Computed values

Compound	Symmetry	Functional	Result
tetragonal Ni₇ZnP₂	I4/mmm	r²SCAN	unit cell volume (20 atoms) 227.6 Å³
NaIn2GaCl4	P2/m	OFR2	cell volume 215.8 Å³; number of atoms in the cell 8
tetragonal Sc₂InH₂	I4/mmm	r²SCAN	unit cell volume 141.4 Å³; number of atoms in the cell 10
WZ InAs	-	GGA-PBEsol	volume of the unit cell 112.9 Å³; number of formula units Z 2
orthorhombic MnCoSi	Pnma	GGA-PBEsol	conventional cell volume (Z = 4) 136.9 Å³
cubic Sr₂ScNbO₆	Fm3̄m	HSE	conventional cell volume (Z = 4) 528.3 Å³
ZrCd6	Fm-3m	r²SCAN	unit cell volume 670.5 Å³; number of formula units Z 4
cubic CaO	Fm3̄m	r²SCAN	unit-cell volume (208 atoms) 2991 Å³